Calculated properties

Task: estimate the scattering in proportion to the density of states in r2SCAN with spin-orbit coupling result for SrCaGe (Pnma) (temperature: 900).
Answer: thermopower of the undoped material at 900 K with DOS-proportional scattering -474 μV K⁻¹